Computed values

Within DFT (r2SCAN), Ni3Sn10As10 [P3m1] is found to have a unit cell volume of 503.9 Å³ and a number of atoms in the cell of 23.
Within DFT (r2SCAN), Nb6SrO16 [Amm2] is found to have a unit cell volume (46 atoms) of 593.9 Å³.
Ga2AsBi [P-4m2] was studied in PET-OMat-S (machine-learned potential) (remark: doubtful: it relaxed to a cell whose proportions differ from the given one's by over 8%), where its unit cell volume equals 93.00 Å³ and its number of atoms in the cell equals 4.
Within DFT (r2SCAN), Ni5MnGe3 [P63/mcm] is found to have a conventional cell volume of 215.8 Å³ and a number of formula units Z of 2.
Ni4Pt5 [C2/m] was studied in DFT (r2SCAN), where its unit cell volume (Z = 2) equals 241.9 Å³.
Within DFT (r2SCAN), Cu3BiSe4 [I-42m] is found to have a unit cell volume (Z = 2) of 373.9 Å³ and a volume per atom of 23.37 Å³.
Within PET-OMAD-S (machine-learned potential), Hf3ZrO8 [P-4m2] is found to have a unit cell volume of 131.0 Å³ and a number of formula units Z of 1.
PbAgSeI [P3m1] was studied in DFT (r2SCAN), where its unit-cell volume (Z = 1) equals 128.7 Å³.
MnNi2Te3 [P21/m] was studied in DFT (r2SCAN), where its cell volume (Z = 2) equals 280.3 Å³.
Within MACE-MPA-0 (machine-learned potential), WC-type VN [P-6m2] is found to have a unit cell volume (Z = 1) of 17.51 Å³.
Cu8Rb3Se6 [C2/m] was studied in DFT (r2SCAN), where its cell volume V equals 722.2 Å³ and its number of atoms in the cell equals 34.
BaF2 [Cmc21] was studied in r2SCAN+rVV10, where its unit-cell volume equals 201.5 Å³ and its number of atoms in the cell equals 12.
Within DFT (r2SCAN), CaCo2H6 [P6/mmm] is found to have a unit cell volume of 71.28 Å³, a number of atoms in the cell of 9 and a volume per atom of 7.920 Å³.
Ga2ZnSTe2Se [P1] was studied in PBEsol+D3(BJ), where its conventional cell volume equals 176.6 Å³ and its number of atoms in the cell equals 7.
Within r2SCAN+rVV10, V2O5 [C2/m] is found to have a unit cell volume (14 atoms) of 172.8 Å³ and a volume per atom of 12.34 Å³.
GaMgAsO [Pca21] was studied in DFT (r2SCAN), where its volume of the conventional unit cell (16 atoms) equals 269.5 Å³.
Within DFT-PBEsol, ZnCd5Se6 [C2] is found to have a volume of the unit cell of 576.8 Å³, a number of formula units Z of 2 and a volume per atom of 24.03 Å³.
HoCuPb [P63mc] was studied in DFT (r2SCAN), where its unit cell volume (6 atoms) equals 134.4 Å³.
Co2MnSb [Cmcm] was studied in DFT (r2SCAN), where its unit-cell volume equals 246.9 Å³ and its number of atoms in the cell equals 16.
Within DFT (LDA), rock-salt PbSe [Fm-3m] is found to have a unit cell volume (Z = 4) of 221.3 Å³.
Within rev-vdW-DF2, TaAs2 [I4/mmm] is found to have a unit cell volume of 102.1 Å³ and a number of formula units Z of 2.
Within SevenNet-0 (machine-learned potential), BiNdSbO4I [I4/mmm] is found to have a cell volume V of 607.9 Å³, a number of atoms in the cell of 32 and a volume per atom of 19.00 Å³.
AlIn5N6 [P3m1] was studied in PET-OMAD-S (machine-learned potential), where its unit cell volume (12 atoms) equals 176.1 Å³.
Sn2HgCdCu4Se4Te4 [Amm2] was studied in DFT (r2SCAN), where its unit cell volume equals 877.4 Å³ and its number of formula units Z equals 2.